TaNiB (Pnma) by r²SCAN -> absorption cross section per unit volume of a small sphere in water from 400 to 700 nm 12 μm²/μm³, absorption cross section per unit volume of a small sphere in water from 700 to 1350 nm 3.1 μm²/μm³
Sr2SnSe3F2 (Pnma), F 1s core level, reference: LiF, in space group 225 by r²SCAN -> core-level shift 1.82 eV, initial-state CLS 3.38 eV, final-state part of the XPS binding energy shift -1.56 eV